Simulation summary

Calculations on Cs2ReI5Br in I4mm with r2SCAN+rVV10 yield an E_f of -0.95 eV/atom.
Calculations on rhombohedral LuO₃Sc in No. 161 with DFT-HSE06 yield an E_f of -3.69 eV/atom.
Calculations on Mg30FeGeO32 in P4/mmm with r2SCAN+U yield an E_f of -2.90 eV/atom.
Calculations on OsAl2 in I4/mmm with MS2 yield an E_f of -0.54 eV/atom.
With r2SCAN+U+rVV10, we obtain for BiNi2TiO6 in R-3 an E_f of -1.80 eV/atom.
With DFT-r2SCAN, we obtain for tetragonal CaGaPbPt₂ in No. 129 an E_f of -0.67 eV/atom.
With DFT-PBEsol, we obtain for tetragonal SiZr₂ in No. 140 an E_f of -0.85 eV/atom. In the lab, it shows a formation enthalpy of -209.2 kJ/mol.
With BEEF-vdW, we obtain for trigonal NbReSe₂Te₂ in No. 156 an E_f of -0.27 eV/atom.
With DFT-r2SCAN, we obtain for hexagonal AlAs₂Hf₆ in No. 189 an E_f of -0.70 eV/atom.
With PET-OMat-S (machine-learned potential), we obtain for tetragonal Ca₂PtRhSi₂ in No. 115 (1:1 superlattice) an E_f of -0.82 eV/atom.
With r2SCAN+rVV10, we obtain for tetragonal Bi₂La₂Y in No. 127 an E_f of -1.03 eV/atom.
With r2SCAN+rVV10, we obtain for AgSe5 in Cc an E_f of 0.09 eV/atom.
With r2SCAN+rVV10, we obtain for tetragonal AlCuHg₂S₄ in No. 82 an E_f of -0.59 eV/atom.
With r2SCAN+rVV10, we obtain for HgCd7Te8 in F-43m an E_f of -0.47 eV/atom.
Calculations on orthorhombic FeHfSi in No. 62 with DFT-r2SCAN yield an E_f of -0.69 eV/atom.
With r2SCAN+rVV10, we obtain for orthorhombic ordered ZnTe₀.₈Se₀.₂ in No. 44 an E_f of -0.58 eV/atom.
Calculations on rhombohedral Mg₃Sb₂ in No. 167 with r2SCAN+rVV10 yield an E_f of -0.44 eV/atom. As measured, Mg3Sb2 (P-3m1) has a formation enthalpy of -300.1 kJ/mol.
Calculations on Au2AlInS4 in P2221 with PET-MAD-S 1.6 (machine-learned potential) yield an E_f of -0.57 eV/atom.
With r2SCAN+rVV10, we obtain for monoclinic C₁₀H₁₀O₂S₂ in No. 4 an E_f of -0.17 eV/atom.
Calculations on tetragonal ordered Mg₃As₁.₅P₀.₅ in No. 137 with r2SCAN+rVV10 yield an E_f of -0.76 eV/atom.
With MACE-MPA-0 (machine-learned potential), we obtain for cubic ordered HfGa₀.₅Al₀.₅ in No. 225 an E_f of -0.25 eV/atom.
With SevenNet-l3i5 (machine-learned potential), we obtain for rhombohedral AlAs₄Ga₇P₄ in No. 160 an E_f of -0.40 eV/atom.
With DFT-PBEsol, we obtain for orthorhombic Sb₂SeTeTi₂ in No. 44 an E_f of -0.63 eV/atom.
Calculations on a random alloy of Ir₀.₇₄₆Cu₀.₂₅₄ in No. 225 with DFT-r2SCAN yield an E_f of 0.08 eV/atom.
Calculations on monoclinic Ba₂CuP₂ in No. 12 with r2SCAN+rVV10 yield an E_f of -1.01 eV/atom.
Calculations on hexagonal GeTiV in No. 189 with TM (remark: doubtful: it includes the strain energy of another functional's geometry) yield an E_f of -0.46 eV/atom.
With DFT-r2SCAN, we obtain for BeAl2SiN4 in I-4 an E_f of -1.48 eV/atom.
Calculations on SrV4O8 in C2/m with r2SCAN+U yield an E_f of -2.61 eV/atom.
Calculations on RbKNb2O6 in Amm2 with DFT-HSE06 yield an E_f of -2.61 eV/atom.
With MACE-MPA-0 (machine-learned potential), we obtain for orthorhombic GeO₈SnSr₄ in No. 65 an E_f of -2.55 eV/atom.
With DFT-r2SCAN, we obtain for Li3TbAs2 in P-3m1 an E_f of -1.17 eV/atom.
Calculations on CuAu3Zn8 in Fmmm with DFT-r2SCAN yield an E_f of -0.13 eV/atom.